DFT results

Mo3O8(NO3)2 (Imm2), (010) surface / band alignment in G0W0 (on r²SCAN's bands) / surface ionization energy (G0W0) 9.28 eV / E_vac − E_CBM (G0W0, most stable face) 6.03 eV
BaSb2O6 (P-31m), (0001) surface / G0W0 from r²SCAN, with the vacuum from r²SCAN (remark: about 2.7 eV more on a face of like energy) / surface ionization energy (G0W0) 6.30 eV / surface EA (G0W0) 0.65 eV